Calculated properties

trigonal K$_3$TlCr$_2$O$_8$ [P$\bar{3}$m1]; HSE06 hybrid DFT; calculated E$_{gap}$: 3.5 eV
monoclinic Pd$_7$Cu$_5$(100) surface [C2/m], 10.8-Å-thick slab; HSE12s; calculated E$_{gap}$: 0.0 eV
hexagonal NiCo$_6$Ge [P$\bar{6}$m2]; HISS; calculated E$_{gap}$: 0.0 eV
FeN [Pmmn]; HSE06 hybrid DFT; calculated E$_{gap}$: 1.8 eV